Formula & Space group & Functional & Remark & Result \\
\hline
Cu$_{2}$InAlO$_{4}$ & C2/m & GGA-PBE & - & conventional cell volume 198.0 Å³; number of formula units Z 2 \\
Mg3ZnO4 & Pm-3m & LDA & - & conventional cell volume 72.72 Å³; number of atoms in the cell 8 \\
WMoTe4 & P-6m2 & optB88-vdW & - & conventional cell volume (6 atoms) 163.1 Å³ \\
WBe$_{2}$C$_{2}$ & P6$_{3}$/mmc & r²SCAN & - & conventional cell volume (Z = 4) 162.0 Å³ \\
TiTaMnIr & F$\bar{4}$3m & r²SCAN & - & conventional cell volume (16 atoms) 236.8 Å³; volume per atom 14.80 Å³ \\
niobium nitride & P6$_{3}$mc & PW91 & - & conventional cell volume (Z = 2) 53.98 Å³ \\
alpha-tin monoxide & - & r²SCAN+rVV10 & - & conventional cell volume (Z = 2) 68.71 Å³ \\
apatite-type Sr$_{5}$(AsO$_{4}$)$_{3}$Cl & - & r²SCAN & - & conventional cell volume 658.6 Å³; number of formula units Z 2 \\
cubic cesium lead bromide & Pm$\bar{3}$m & r²SCAN & - & conventional cell volume 208.9 Å³; number of atoms in the cell 5 \\
Hf$_{2}$V$_{2}$CN$_{3}$ & Pmm2 & r²SCAN & - & conventional cell volume (Z = 1) 85.17 Å³ \\
Ba2AlBiO6 & Fm-3m & r²SCAN & - & conventional cell volume (40 atoms) 537.7 Å³ \\
SrB$_{2}$O$_{3}$F$_{2}$ & P31m & SCAN+rVV10 & - & conventional cell volume 77.35 Å³; number of formula units Z 1 \\
In$_{4}$AlSb$_{3}$As$_{2}$ & Imm2 & HSE06 & - & conventional cell volume 623.1 Å³; number of formula units Z 2 \\
Pb4PtZr3O12 & R3c & r²SCAN & - & conventional cell volume (hexagonal axes) 1672 Å³; number of atoms in the cell 120 \\
BaSr$_{2}$Mg$_{2}$In$_{2}$ & R$\bar{3}$m & r²SCAN & - & conventional cell volume (hexagonal axes) 759.6 Å³; number of formula units Z 3; volume per atom 36.17 Å³ \\
La$_{4}$CuGaO$_{8}$ & C2/m & SevenNet-0+D3(BJ) (machine-learned potential) & - & conventional cell volume 389.4 Å³; number of formula units Z 2 \\
InS$_{2}$ & P$\bar{3}$m1 & optB86b-vdW & - & conventional cell volume 62.46 Å³; number of formula units Z 1; volume per atom 20.82 Å³ \\
MoCoGa & I4mm & PET-OMat-S (machine-learned potential) & - & conventional cell volume (6 atoms) 80.16 Å³ \\
Mg$_{3}$O$_{2}$Se & Cmcm & r²SCAN+rVV10 & - & conventional cell volume 2123 Å³; number of atoms in the cell 144 \\
Sn3As4 & P63/m & PET-MAD-S 1.6 (machine-learned potential) & - & conventional cell volume (Z = 2) 462.3 Å³ \\
SrPd2Al9 & I41/amd & r²SCAN & - & conventional cell volume (48 atoms) 834.2 Å³ \\
Ti2Ag3 & I4/mmm & r²SCAN & - & conventional cell volume (10 atoms) 171.8 Å³ \\
MnIr3Pd & Imm2 & MACE-MPA-0 (machine-learned potential) & not the ground state & conventional cell volume (10 atoms) 142.4 Å³; volume per atom 14.24 Å³ \\
tristrontium dibismuthide & R$\bar{3}$ & PET-OMat-S (machine-learned potential) & - & conventional cell volume (hexagonal axes, Z = 9) 1849 Å³ \\
La3Si & Cmcm & r²SCAN & - & conventional cell volume (16 atoms) 525.1 Å³ \\
Mg$_{2}$Ir$_{5}$SiB$_{2}$ & P4/mbm & GGA-PBE & - & conventional cell volume 257.2 Å³; number of atoms in the cell 20 \\
Y$_{3}$GaN & Pm$\bar{3}$m & vdW-DF3-opt2 & - & conventional cell volume (Z = 1) 104.6 Å³ \\
sapphire (alumina) & - & r²SCAN+rVV10 & - & conventional cell volume (hexagonal axes, 30 atoms) 253.8 Å³ \\
lanthanum dicarbide & C2/m & GGA-PBEsol & - & conventional cell volume 181.8 Å³; number of formula units Z 4 \\
C$_{4}$F$_{6}$ & R$\bar{3}$m & MACE-MPA-0+D3(BJ) (machine-learned potential) & doubtful: it relaxed to a cell whose proportions differ from the given one's by over 8% & conventional cell volume (hexagonal axes, Z = 3) 566.8 Å³ \\
Ca2HfS4 & I4/mmm & LDA & - & conventional cell volume 323.6 Å³; number of formula units Z 2 \\
iron & Fm$\bar{3}$m & GGA-PBEsol & doubtful & conventional cell volume (4 atoms) 39.49 Å³; volume per atom 9.872 Å³ \\